Simulation summary

When Cu1 F6 Ga1 Rb1 (C2, no. 5) is calculated with DFT (r2SCAN), the b-axis electron effective mass is 20 m_0 and the m<sub>e</sub>* at 9° from the (100) plane normal is 32 m_0.
We ran r²SCAN+U+rVV10 on Fe4(C2O4)(PO4)2·2H2O (P21/c) and found that its b-axis electron effective mass is 3.4 m_0.
We ran DFT (r2SCAN) on Eu1 F4 Mg1 (Cmcm, no. 63) and found that its b-axis electron effective mass is 0.51 m_0, its electron effective mass along c is 0.60 m_0 and its electron effective mass along a is 0.63 m_0.
When ZnF2 (Pbcn) is calculated with DFT (r2SCAN), the electron effective mass along c is 0.44 m_0, the b-axis electron effective mass is 0.45 m_0 and the electron effective mass along a is 0.46 m_0.
We ran DFT (r2SCAN) on Y(OH)2F (P21/m) and found that its effective electron mass at 7° to the a direction is 0.63 m_0, its b-axis electron effective mass is 0.64 m_0 and its effective electron mass at 7° to the ab-plane normal is 0.80 m_0.
When Br3 Ge1 I1 Tl2 (I4mm, no. 107) is calculated with r²SCAN+rVV10, the electron eff. mass (ab plane) is 0.16 m_0 and the electron effective mass along c is 7.1 m_0.
When Cl8 Fe2 In1 (Cm, no. 8) is calculated with r²SCAN+U+rVV10, the electron effective mass along c is 4.2 m_0 and the b-axis electron effective mass is 39 m_0.
When C<sub>5</sub>H<sub>5</sub>NICl (P-1, no. 2) is calculated with r²SCAN+rVV10, the effective electron mass at 5° to the a direction is 1.4 m_0, the effective electron mass at 18° to the ab-plane normal is 3.0 m_0 and the electron effective mass at 18° from the b axis is 12 m_0.
When Cl8 Cs1 Fe2 Pu1 (C2, no. 5) is calculated with r²SCAN+U+rVV10, the b-axis electron effective mass is 14 m_0.
We ran DFT (r2SCAN) on AgCrSe2 (R3m) and found that its electron eff. mass (ab plane) is 0.30 m_0 and its electron effective mass along c is 0.35 m_0.
We ran DFT (r2SCAN) on Ba1 Co1 S2 (P2<sub>1</sub>/m, no. 11) and found that its b-axis electron effective mass is 1.6 m_0, its effective electron mass at 3° to the ab-plane normal is 2.7 m_0 and its effective electron mass at 3° to the a direction is 4.7 m_0.
When TlGa2UBr8 (P2/m) is calculated with r²SCAN+rVV10, the b-axis electron effective mass is 12 m_0 and the m<sub>e</sub>* at 11° from the (100) plane normal is 14 m_0.